Computed values

DFT-r2SCAN run on Nb4V2Mo3 intermetallic (P-3m1, no. 164) finished: density = 8.723 g/cm³, mean distance to the nearest neighbour = 2.676 Å, lattice constant a = 4.526 Å, lattice constant c = 8.168 Å, mean distance from the V site to its 8 nearest neighbours = 2.748 Å
r²SCAN+U run on barium manganese tantalum oxide (Ba4MnTaO8) (Cmmm, no. 65) (remark: elastically unstable) finished: density = 6.82 g/cm³
DFT-r2SCAN run on yttrium manganese silicide (YMnSi) (P4/nmm, no. 129) finished: density = 4.93 g/cm³, energy above competing phases = -15 meV/atom, cohesive energy = 4.68 eV/atom, states at Fermi level = 0.38 per eV per atom
r²SCAN+U run on SrVO(PO4) (C2/c) finished: density = 4.25 g/cm³
DFT-r2SCAN run on Li4ON2 (Imm2, no. 44) finished: density = 1.82 g/cm³, cohesive energy = 3.69 eV/atom, states at Fermi level = 0.077 per eV per atom
DFT-PBEsol run on HfTeS (C2/m) finished: density = 7.21 g/cm³, energy above competing phases = 3 meV/atom, states at Fermi level = 0.14 per eV per atom
r²SCAN+rVV10 run on Hg2SeS (I-42d, no. 122) finished: density = 7.80 g/cm³, energy above competing phases = 36 meV/atom, cohesive energy = 2.01 eV/atom, states at Fermi level = 0.01 per eV per atom
DFT-r2SCAN run on Mn2Ni2SbTe (F-43m, no. 216) finished: density = 7.58 g/cm³, cohesive energy = 3.79 eV/atom, states at Fermi level = 0.19 per eV per atom